First-principles data

Crystal	Symmetry	Theory	Incompressibility [GPa]
V5WRu2	I4/mmm	r²SCAN	253